Computed values

| Formula | Space group | System | Functional | Remark | Calculated bandgap [eV] |
|---|---|---|---|---|---|
| dilead trioxide | P21/c | structure relaxed at the r²SCAN level | DD-r2SCANH with spin-orbit coupling | - | 2.27 |
| Cs3Na2P2Rb | P3m1 | - | HSE | doubtful: it relaxed to a cell whose proportions differ from the given one's by over 8% | 0.69 |